DFT results

DFT-PBE predicts that ZrFe6Ge6 (P6/mmm) has a conventional cell volume of 180.5 Å³, a number of atoms in the cell of 13 and a volume per atom of 13.88 Å³.
DFT (r2SCAN) gives cubic Ir6Ga2B (Fm-3m) a conventional cell volume of 492.5 Å³ and a number of atoms in the cell of 36.
DFT-PBEsol gives orthorhombic TaMn2Co3 (Cmmm) a conventional cell volume (24 atoms) of 293.4 Å³.
DFT-PBEsol gives monoclinic TaVGa2 (Pm) a conventional cell volume (4 atoms) of 60.38 Å³ and a volume per atom of 15.09 Å³.
DFT (r2SCAN) predicts that rhombohedral MgIn4Sb4S (R3m) has a conventional cell volume (hexagonal axes, 30 atoms) of 990.1 Å³.
DFT (r2SCAN) gives trigonal Ti10Sn6B (P-31m) a conventional cell volume (Z = 1) of 306.0 Å³.
DFT (r2SCAN) predicts that orthorhombic VNiAl (Cmcm) has a conventional cell volume (12 atoms) of 149.4 Å³ and a volume per atom of 12.45 Å³.
hybrid DFT (HSE06) gives hexagonal LiBa2AgP2 (P-6m2) a conventional cell volume of 154.7 Å³ and a number of formula units Z of 1.
DFT-PBEsol predicts that orthorhombic NbTi3N4 (Cmmm) has a conventional cell volume of 153.8 Å³, a number of formula units Z of 2 and a volume per atom of 9.613 Å³.
vdW-DF gives orthorhombic LaIrPd (Imma) a conventional cell volume (Z = 4) of 246.2 Å³.
GFN1-xTB (tight binding) predicts that Al4P2SbAs (Pm) has a conventional cell volume of 177.5 Å³ and a number of formula units Z of 1.
GFN1-xTB (tight binding) gives cubic In4SbAs3 (P-43m) a conventional cell volume of 237.9 Å³ and a number of formula units Z of 1.